DFT results

| Formula | Space group | Case | Functional | Result |
|---|---|---|---|---|
| magnesium germanium diphosphide | I-42d | - | r2SCAN+rVV10 | r2SCAN-BTE phonon thermal conductivity at 300 K, maximised over all directions 24.88 W m⁻¹ K⁻¹; fraction of lattice thermal conductivity κL retained in 50 nm grains at 300 K in r2SCAN with van der Waals interactions 31.8 % |
| PbPt2GaAl3O11 | P63mc | temperature: 300 | r2SCAN | r2SCAN-BTE phonon thermal conductivity at 300 K, maximised over all directions 5.09 W m⁻¹ K⁻¹; directionally averaged lattice thermal conductivity κl at 300 K for a monoisotopic composition (Peierls–Boltzmann equation, r2SCAN) 4.95 W m⁻¹ K⁻¹; proportion of heat-carrying phonon scattering due to four-phonon interactions in an r2SCAN BTE calculation at 300 K 9.6 %; r2SCAN BTE mean free path Λ50 at 50% thermal conductivity accumulation at 300 K 15.9 nm; lattice contribution to the thermal conductivity along a at 300 K (Boltzmann transport, r2SCAN functional) 5.09 W m⁻¹ K⁻¹; phonon thermal conductivity along b at 300 K from r²SCAN Boltzmann transport calculations 5.09 W m⁻¹ K⁻¹ |